When CaEuPdPtGe6 in Amm2 is calculated with PBEsol+U, the density of states within about 0.4 eV of the Fermi level is 0.328 states/eV per atom, the spin polarisation near the Fermi level is 1.88 % and the largest spin moment on one atom is 6.718 μB. We ran r2SCAN on a (11-20)-oriented surface of B8 AlP (10.7 Å thick layer) and found that its density of states within about 0.4 eV of the Fermi level is 0.173 states/eV per atom. We ran MS-B86bl on Ga2Ir2Fe2TiZr in P-4m2 (P-4m2 configuration, 67% heteroatomic pairs) and found that its density of states within about 0.4 eV of the Fermi level is 0.211 states/eV per atom. We ran rVV10 on W3TaS6Te2 in Imm2 and found that its density of states within about 0.4 eV of the Fermi level is 0.337 states/eV per atom. We ran HSE06 on neutral V_Mn in CoMnB2 in Pmc21 (supercell size: 32 atoms) and found that its density of states within about 0.4 eV of the Fermi level is 0.196 states/eV per atom, its spin polarisation near the Fermi level is 4.52 %, its net spin moment of the cell is 31.15 μB and its largest spin moment on one atom is 3.148 μB. When Nb_Si in Ta2Si in I4/mcm (1-in-8 replacement) is calculated with HSE06, the density of states within about 0.4 eV of the Fermi level is 0.546 states/eV per atom. When Ag4In3Sn3 in P2/c is calculated with r2SCAN, the density of states within about 0.4 eV of the Fermi level is 0.370 states/eV per atom. When W_Ta (site 1 of 3) in Al3Ta5 in Cmmm (1-in-20 replacement) is calculated with SCAN, the density of states within about 0.4 eV of the Fermi level is 0.558 states/eV per atom. When a neutral N vacancy (site 2 of 2) in Y3Zr2N4 in P-3m1 (36-atom cell) is calculated with HISS, the density of states within about 0.4 eV of the Fermi level is 0.307 states/eV per atom. We ran HSE06 on Ti2CN in P-1 and found that its density of states within about 0.4 eV of the Fermi level is 0.253 states/eV per atom. When Bi2ZrHf3P2 in P3m1 is calculated with PBEsol, the density of states within about 0.4 eV of the Fermi level is 0.321 states/eV per atom. When GaRh5S8 in F222 is calculated with r2SCAN+rVV10, the density of states within about 0.4 eV of the Fermi level is 0.312 states/eV per atom. We ran PBEsol on MoTiGe in Pnma (pressure: 7.5 GPa) and found that its density of states within about 0.4 eV of the Fermi level is 0.528 states/eV per atom. We ran LDA on TiTa2C3 in P-3m1 and found that its density of states within about 0.4 eV of the Fermi level is 0.311 states/eV per atom. When TiZrSe2S2 in P2/m is calculated with LDA (VWN), the density of states within about 0.4 eV of the Fermi level is 0.241 states/eV per atom. When neutral V_F in AgKFr2F6 in Fm-3m (supercell size: 30 atoms) is calculated with HSE06 (remark: doubtful: the cells may differ in a second way, such as a distortion that only some of them made, so their differences needn't come from the stated change), the density of states within about 0.4 eV of the Fermi level is 0.279 states/eV per atom. We ran PBEsol on BiIn2Au8 in P-1 (biaxial ε_∥ = -0.8%, (100) plane) and found that its density of states within about 0.4 eV of the Fermi level is 0.315 states/eV per atom, its energy relative to the unstrained cell is 0.788 meV/atom and its mean in-plane stress, positive in tension is -0.758 GPa. When PtCo4V2GeSi4 in I4mm (pressure: 2.5 GPa) is calculated with SOGGA, the density of states within about 0.4 eV of the Fermi level is 0.695 states/eV per atom, the spin polarisation near the Fermi level is 7.96 % and the largest spin moment on one atom is 0.429 μB. When Fe_Co (site 5 of 5) in Co9Ir2Ru in P-6m2 (with 2.78% iron) is calculated with r2SCAN, the density of states within about 0.4 eV of the Fermi level is 0.902 states/eV per atom, the spin polarisation near the Fermi level is -40.80 %, the net spin moment of the cell is 67.83 μB and the largest spin moment on one atom is 2.754 μB. We ran MS1 on La10In3Sb3 in P-62m and found that its density of states within about 0.4 eV of the Fermi level is 1.092 states/eV per atom. We ran r2SCAN on neutral V_Si in Al4Fe5Si in P4/mmm (supercell size: 40 atoms) and found that its density of states within about 0.4 eV of the Fermi level is 0.843 states/eV per atom, its spin polarisation near the Fermi level is -58.43 %, its net spin moment of the cell is 18.94 μB and its largest spin moment on one atom is 1.491 μB. We ran LDA on Nb4Se3S5 in Cm and found that its density of states within about 0.4 eV of the Fermi level is 0.545 states/eV per atom. When Sn3Pd5Cu3 in Cm is calculated with r2SCAN, the density of states within about 0.4 eV of the Fermi level is 0.341 states/eV per atom. When HfNiAuAl in P-3m1 is calculated with LDA, the density of states within about 0.4 eV of the Fermi level is 0.457 states/eV per atom. When Al_Ni in NiY2Mg in P4/mmm (with 25% aluminum) is calculated with r2SCAN, the density of states within about 0.4 eV of the Fermi level is 0.718 states/eV per atom. We ran r2SCAN on Rh2V3 in Fmmm and found that its density of states within about 0.4 eV of the Fermi level is 1.049 states/eV per atom. When IrTaGe in Pnma is calculated with PBEsol, the density of states within about 0.4 eV of the Fermi level is 0.370 states/eV per atom. When Au3Cu5Co2Fe2 in Cm (using the Fe2Co2Ni5Au3 cell parameters) is calculated with HISS, the density of states within about 0.4 eV of the Fermi level is 0.229 states/eV per atom, the spin polarisation near the Fermi level is -14.19 % and the largest spin moment on one atom is 3.399 μB. We ran WC on Mn2ScCaGe2 in P-3m1 (parallel spins) and found that its density of states within about 0.4 eV of the Fermi level is 0.852 states/eV per atom, its spin polarisation near the Fermi level is -48.28 % and its largest spin moment on one atom is 2.916 μB. When TiMoGeC3 in P3m1 (+0.8% biaxial strain in the (0001) plane) is calculated with LAK, the density of states within about 0.4 eV of the Fermi level is 0.161 states/eV per atom. We ran PBEsol on a neutral S interstitial in MnSnIn4S8 in R3m (28-atom cell) (remark: not the ground state) and found that its density of states within about 0.4 eV of the Fermi level is 0.251 states/eV per atom, its spin polarisation near the Fermi level is -67.33 %, its net spin moment of the cell is 4.046 μB and its largest spin moment on one atom is 2.251 μB. We ran AM05 on Hf2GeAs3 in P-4m2 and found that its density of states within about 0.4 eV of the Fermi level is 0.313 states/eV per atom.